DFT results

Task: estimate the r²SCAN+U+rVV10 result for Cu5ZnRuV6O23 (space group P21).
Answer: volume of the unit cell (Z = 2) 829.4 Å³ and volume per atom 11.52 Å³

Q: What does CHGNet 0.3.0 (machine-learned potential) give for α-Fe?
A: The cell volume (2 atoms) is 23.08 Å³.

Task: estimate the PET-OMat-S (machine-learned potential) result for NbPt2 (space group Immm, no. 71).
Answer: volume of the conventional unit cell (6 atoms) 96.97 Å³ and volume per atom 16.16 Å³

Q: What does r²SCAN+rVV10 give for Ga2HgS2 (space group P3m1, no. 156)?
A: The cell volume V (Z = 1) is 116.2 Å³.

Q: What does r2SCAN give for Al5As3Se3 (space group Pmm2, no. 25)?
A: The unit cell volume (11 atoms) is 265.0 Å³ and the volume per atom is 24.09 Å³.

Task: estimate the PET-OMat-S (machine-learned potential) result for PtPdGe2 (space group Pmn21).
Answer: volume of the conventional unit cell (8 atoms) 134.1 Å³ and volume per atom 16.77 Å³

Task: estimate the PBEsol result for Mg2STe (space group Cm, no. 8).
Answer: unit-cell volume 657.6 Å³ and number of formula units Z 6

Task: estimate the r²SCAN+rVV10 result for Bi3Ni6S5 (space group Cm).
Answer: cell volume V 479.9 Å³ and number of atoms in the cell 28

Task: estimate the r2SCAN result for AgAu4Sn (space group C2/m, no. 12).
Answer: unit cell volume (Z = 2) 221.3 Å³

Task: estimate the r²SCAN+rVV10 result for C10H12N2O6S2 (space group P2_1/c, no. 14).
Answer: unit-cell volume (64 atoms) 578.6 Å³ and volume per atom 9.040 Å³

Q: What does r2SCAN give for PPd6 (space group I4/mmm, no. 139)?
A: The volume of the unit cell (14 atoms) is 209.3 Å³.

Task: estimate the rev-vdW-DF2 result for AsGaOsPdTe2 (space group P2_1/c, no. 14).
Answer: unit-cell volume (Z = 4) 496.8 Å³

Task: estimate the PBEsol result for MgHfN2 (space group R-3m).
Answer: volume of the unit cell (hexagonal axes, Z = 3) 133.3 Å³

Task: estimate the AM05 result for Ti2GaAl3 (space group R-3m).
Answer: cell volume V (hexagonal axes) 278.6 Å³, number of atoms in the cell 18 and volume per atom 15.48 Å³

Q: What does r2SCAN give for O8Ru3Ti (space group Immm, no. 71)?
A: The cell volume V (24 atoms) is 253.4 Å³.

Task: estimate the r2SCAN result for Al3Au4Ga (space group P4/mmm, no. 123).
Answer: unit cell volume 131.8 Å³ and number of formula units Z 1

Task: estimate the SevenNet-l3i5 (machine-learned potential) result for Ga4La4SSe (space group C2/m, no. 12).
Answer: unit cell volume (20 atoms) 517.1 Å³

Task: estimate the r²SCAN+rVV10 result for Y3PoI7 (space group P3m1).
Answer: volume of the unit cell 451.1 Å³ and number of formula units Z 1

Q: What does PBEsol give for O5WZr (space group Pm, no. 6)?
A: The unit cell volume is 95.47 Å³ and the number of atoms in the cell is 7.

Task: estimate the PBE result for TiWNi4 (space group C2/m).
Answer: unit cell volume 149.0 Å³, number of formula units Z 2 and volume per atom 12.42 Å³

Task: estimate the LDA result for BrFTl2 (space group P4/mmm, no. 123).
Answer: cell volume V 111.9 Å³ and number of formula units Z 1

Q: What does r2SCAN give for CdP2 (space group Pna2_1, no. 33)?
A: The volume of the unit cell is 280.6 Å³, the number of formula units Z is 4 and the volume per atom is 23.39 Å³.

Task: estimate the r²SCAN+rVV10 result for AlMoSi (space group I4mm, no. 107).
Answer: unit cell volume 85.26 Å³ and number of atoms in the cell 6

Task: estimate the HSEsol+SOC result for BaRa3Te4 (space group Pm-3m, no. 221).
Answer: cell volume V 358.9 Å³ and number of formula units Z 1